First-principles data

* stannite Cu₂CdSiTe₄, temperature: 600, carriers: electrons, doping: 19: AMSET, without screening, in r2SCAN with spin-orbit coupling Seebeck coefficient with 10¹⁹ electrons per cm³ at 600 K by AMSET -276 μV/K